Simulation summary

Calculations on LaYRu4Si4 [P4/nmm] with DFT (r2SCAN) yield a cell volume (Z = 2) of 344.4 Å³. Calculations on LaY2Ga [P4/mmm, No. 123] with PET-MAD-S 1.6 (machine-learned potential) yield a cell volume of 117.0 Å³ and a number of atoms in the cell of 4. Calculations on RaPdO3 [P63/mmc] with DFT (r2SCAN) yield a cell volume of 156.0 Å³ and a number of formula units Z of 2. Calculations on Re2C [R3m, No. 160] with vdW-DF-cx yield a cell volume (hexagonal axes) of 103.9 Å³ and a number of atoms in the cell of 9.